Computed values

crystal  symmetry  system  theory  remark  result  experiment
TiRuWN₃  P6̄  -  HSE06 hybrid DFT  -  density of electronic states g(E) within roughly 0.2 eV on either side of the Fermi level 0.352 states/eV per atom  -
Sr4RhCl3  P2/c  -  r2SCAN+rVV10  -  Sr 4d partial density of states at the Fermi level per eV per Sr atom 0.24; Rh 4d partial density of states at the Fermi level per eV per Rh atom 0.027; Cl 3p partial density of states at the Fermi level per eV per Cl atom 0.020  -
InAl₄P₂As₃  Imm2  -  OFR2  -  formation enthalpy -0.53 eV per atom  -
BiScO₃/SrHfO₃ heterojunction, pseudomorphic on LaScO₃(001)  -  -  a dielectric-dependent hybrid+SOC  this method failed a lab check: barrier for electrons  conduction-band offset (SrHfO₃ minus BiScO₃) 1.759 eV  -
NaVIO₆  P312  -  r2SCAN meta-GGA  -  net spin moment 0.00 μB/atom  -
zinc selenite (ZnSeO₃)  Pbca  -  r2SCAN meta-GGA  -  specific heat at constant volume at 298 K 0.497 J g⁻¹ K⁻¹  -
Sn2Zn2SeTe3  Cm  -  PET-MAD-S 1.6 (machine-learned potential)  without LO-TO splitting  highest phonon wavenumber at q = 0 (without LO–TO splitting) 183 cm⁻¹  -
TiMnPt₆  P6₃/mmc  -  r2SCAN meta-GGA  -  abs(m_spin) on Mn (SOC) 4.15 Bohr magnetons  -
HfZrNb₂Si₂  I4mm  -  r2SCAN+SOC  -  density of electronic states g(E) within roughly 0.2 eV on either side of the Fermi level 0.451 states/eV per atom  -
Gd₃Nb₀.₇Sb₀.₃O₇  Cmcm  random solid solution  r2SCAN meta-GGA  The cell didn't keep the structure that is given, since the atoms of one kind of site moved 0.22 Å together, so its values are those of a distorted form  V/N 13.8 A^3/atom  -
BaYZn3GaO7  P63mc  holes  r2SCAN+SOC  -  thermopower at 300 K for a doping level of 1e+18 cm⁻³ 750 μV K⁻¹; thermopower at 300 K for a doping level of 1e+19 cm⁻³ 552 μV K⁻¹; thermopower at 300 K for a doping level of 1e+20 cm⁻³ 354 μV K⁻¹; thermopower at 300 K for a doping level of 1e+21 cm⁻³ 159 μV K⁻¹  -
germyl chloride (GeH₃Cl)  Cmc2₁  at 4 GPa  rVV10  -  lowest optical phonon frequency at Γ (imaginary shown as negative) 62.71 cm⁻¹  -
MgBePb₂As₄  I4̄  -  GGA-PBEsol  -  polycrystalline shear modulus in the Voigt-Reuss-Hill approximation 23.15 GPa; isotropic Young's modulus in the Voigt–Reuss–Hill (VRH) scheme 60.52 GPa; elastic constant C11 68.81 GPa; elastic constant C12 43.21 GPa; elastic constant C13 41.60 GPa; elastic constant C33 80.29 GPa  -
La₂Mg₄PdAu  Amm2  -  r2SCAN meta-GGA  -  principal component of the electric field gradient at the palladium site 13.9 ×10²¹ V/m²; asymmetry parameter of the electric field gradient at Pd 0.41; Pd NQCC (absolute value) 222 MHz; highest nuclear quadrupole resonance frequency of palladium 64.7 MHz  -
Pb₆B₁₀O₂₁  P1̄  native Pb interstitial, in the growth that favours it most  r2SCAN with HSE06 band edges  -  defect formation energy at the valence band maximum (q = -2) 9.57 eV  -
V₂B₃  Cmcm  -  r2SCAN meta-GGA  -  computed Eg 0.00 eV  -
Al₀.₃₁₂₅Ga₀.₆₈₇₅Sb/In₀.₄₃₇₅Ga₀.₅₆₂₅As₀.₇₅Sb₀.₂₅ heterojunction, pseudomorphic on InAs(001)  -  -  HSE06+SOC  -  conduction-band offset (In₀.₄₃₇₅Ga₀.₅₆₂₅As₀.₇₅Sb₀.₂₅ minus Al₀.₃₁₂₅Ga₀.₆₈₇₅Sb) -1.035 eV; computed band gap of Al₀.₃₁₂₅Ga₀.₆₈₇₅Sb 0.996 eV  -
CrAlF6  R-3  -  HSE06 hybrid DFT  without LO-TO splitting  highest phonon wavenumber at q = 0 (without LO–TO splitting) 689 cm⁻¹  -
ZnZrNb₂O₈  P2  -  r2SCAN meta-GGA  signs depend on the cell's orientation  ionic part of the EO coefficient r43 -2.21 pm/V; ionic part of the EO coefficient r63 -2.25 pm/V; ionic part of the EO coefficient r22 1.02 pm/V; ionic part of the EO coefficient r61 -1.08 pm/V; ionic part of the EO coefficient r41 0.93 pm/V; ionic part of the EO coefficient r12 -0.14 pm/V  -
BeZn₃Te₄  I4̄2m  +2% biaxial strain in the (001) plane  PET-OMAD-S+D3(BJ) (machine-learned potential)  -  V/N 25.9 A^3/atom  -
Ca₂Ag₃Ge  Fmmm  -  r2SCAN meta-GGA  -  absorptive part of the interband relative permittivity at 0.5 eV 54; absorptive part of the interband relative permittivity at 0.75 eV 40; absorptive part of the interband relative permittivity at 1 eV 36; absorptive part of the interband relative permittivity at 1.25 eV 33; absorptive part of the interband relative permittivity at 1.5 eV 20; absorptive part of the interband relative permittivity at 2 eV 11  -
Sc₄RhCu₂Pb  R3̄m  -  PET-OMat-S (machine-learned potential)  without LO-TO splitting  highest phonon wavenumber at q = 0 (without LO–TO splitting) 227 cm⁻¹  -
SrAg₄Ga  Cmmm  -  r2SCAN meta-GGA  -  Sr 4d partial density of states at the Fermi level per eV per Sr atom 0.48; Ag 4d partial density of states at the Fermi level per eV per Ag atom 0.051; Ga 4s partial density of states at the Fermi level per eV per Ga atom 0.071; Ga 4p partial density of states at the Fermi level per eV per Ga atom 0.66  -
β-Ga₂O₃ (001)/Ni₃Ge interface  -  -  r2SCAN meta-GGA  -  γ_int 2.07 J m⁻²  -
Si(001)/ScSi(010) heterointerface with Ga atoms occupying Si sites  -  1.69×10¹⁴ per cm²  HSE06 hybrid DFT  the Fermi level reaches a band edge; a lone dopant may differ; an idealized interface; the same calculation in r2SCAN failed its lab check  electron Schottky barrier height 0.07 eV; hole Schottky barrier height 1.08 eV  -
NaLaAuP  F-43m  -  GGA-PBEsol  -  lowest optical phonon frequency at Γ (imaginary shown as negative) 83.77 cm⁻¹; optical birefringence (extraordinary minus ordinary) 0.000  -
La₅Cu₄As₄O₄Cl₂  I4/mmm  -  r2SCAN meta-GGA  -  absorptive part of the interband relative permittivity at 3 eV 7.8; absorptive part of the interband relative permittivity at 5 eV 4.4  -
elpasolite Cs₂NaErCl₆  -  native Cl interstitial, in the growth that favours it most  r2SCAN+rVV10 with HSE06 band edges  -  defect formation energy at the valence band maximum (q = +1) 0.73 eV; defect formation energy at the valence band maximum (q = 0) 2.18 eV; defect formation energy at the valence band maximum (q = -1) 4.25 eV  -
AlP (001)/Ca interface  -  -  r2SCAN with HSE06 band edges  this method failed a lab check: a barrier's change between two contacts on one III–V crystal; this method failed a lab check: a barrier's change between two nitrides or other such compounds on Si or Ge  Ec − EF at the interface 0.0329 eV; EF − Ev at the interface 2.22 eV  -
Co₂TiSi  Fm3̄m  -  r2SCAN meta-GGA  -  net spin moment 0.50 μB/atom  saturation moment per atom = 0.49 μB (L2_1)
La₈GeAs₃Se₄  R3̄m  -  r2SCAN+rVV10  -  R(450 nm) 29 %; R(550 nm) 26 %; R(633 nm) 22 %; R(650 nm) 22 %  -
Y₄Ni₃MnO₁₂  P1̄  -  r2SCAN+U  -  Ni–O nearest-neighbor distance 1.89 angstrom; Mn–O nearest-neighbor distance 1.90 angstrom; Y–O nearest-neighbor distance 2.24 angstrom  -